First-principles data

Within PET-OMat-S (machine-learned potential), InBaP (P6_3/mmc, hexagonal) is found to have a unit cell volume (Z = 2) of 184.1 Å³ and a volume per atom of 30.68 Å³.
Within r2SCAN+rVV10, Al2BeSiN4 (Pc, monoclinic) is found to have a volume of the conventional unit cell (Z = 2) of 149.0 Å³ and a volume per atom of 9.310 Å³.
Within HSE06+D3, BiAs5Se6Te3 (P3m1, trigonal) is found to have a cell volume of 377.6 Å³, a number of atoms in the cell of 15 and a volume per atom of 25.17 Å³.
Within MACE-MPA-0 (machine-learned potential), Pb3CGe2 (I-4m2) is found to have a unit cell volume of 322.9 Å³ and a number of formula units Z of 2.
Within r²SCAN, Tl2S3 (C2/c, monoclinic) is found to have a volume of the conventional unit cell of 521.8 Å³ and a number of atoms in the cell of 20.
Mo3NiC4 (Immm) was studied in r²SCAN, where its volume of the unit cell (Z = 2) equals 154.9 Å³.
GaInSc2N4 (Cmmm, orthorhombic) was studied in LDA, where its cell volume (16 atoms) equals 173.5 Å³ and its volume per atom equals 10.84 Å³.
Within r²SCAN, Os5Ba3O15 (P4/mbm, tetragonal) is found to have a unit cell volume (46 atoms) of 596.2 Å³.
AlInMgTe4 (I-4, tetragonal) was studied in PBEsol+D3, where its volume of the conventional unit cell equals 444.0 Å³ and its number of atoms in the cell equals 14.
Mn2WMgB4 (Pmmm, orthorhombic) was studied in r²SCAN, where its unit-cell volume equals 76.86 Å³ and its number of formula units Z equals 1.
Within MACE-MPA-0 (machine-learned potential), LaPt2Zn2 (I4/mmm) is found to have a unit cell volume of 197.9 Å³ and a number of atoms in the cell of 10.
Al5Fe (I4/mcm, tetragonal) was studied in r²SCAN, where its conventional cell volume equals 376.1 Å³, its number of atoms in the cell equals 24 and its volume per atom equals 15.67 Å³.
MnZnTe2 (Pmmm, orthorhombic) was studied in LDA, where its volume of the unit cell (Z = 1) equals 86.58 Å³ and its volume per atom equals 21.64 Å³.
Zr2MgS4 (Fd-3m, cubic) was studied in r²SCAN, where its cell volume V (56 atoms) equals 1211 Å³.
Within GGA-PBE, Zn2CdMgO4 (P-42m, tetragonal) is found to have a volume of the unit cell of 106.4 Å³ and a number of atoms in the cell of 8.
W7MnO24 (P-1, triclinic) was studied in r2SCAN+U, where its unit cell volume (64 atoms) equals 839.0 Å³ and its volume per atom equals 13.11 Å³.